Simulation summary

Within HSE06 hybrid DFT, a complex of zinc-site magnesium and gallium-site silicon in monoclinic InGaZnO4 (IGZO) in #10 (an ordered alloy) (remark: shallow levels aren't counted) is found to have a stable charge state for all Fermi levels in the gap of 1 e.
A complex of oxygen-site fluorine and gallium-site hafnium in β-gallium oxide was studied in HSE06 hybrid DFT (remark: shallow levels aren't counted), where its stable charge state for all Fermi levels in the gap equals 2 e.
B on Si's site next to interstitial H in 3C-SiC in F-43m was studied in HSE06 hybrid DFT (remark: shallow levels aren't counted), where its stable charge state for all Fermi levels in the gap equals 0 e.